Calculated properties

Compound	Symmetry	Theory	Result
Zn4Pd4Zr3	Immm	r²SCAN	energy above the hull (EAH) 85 meV per atom; cohesive energy E_c 4.10 eV/atom; density of states at the Fermi level 0.65 per eV per atom; bare Sommerfeld coefficient 16.9 mJ/(mol K²); density ρ 8.86 g/cm³
SnHf4C2Sb	P-6m2	r²SCAN	energy above the hull (EAH) 41 meV per atom; cohesive energy E_c 6.64 eV/atom; density of states at the Fermi level 0.45 per eV per atom; bare Sommerfeld coefficient 8.40 mJ/(mol K²); density ρ 11.72 g/cm³; formation energy per atom including spin-orbit coupling -0.826 eV/atom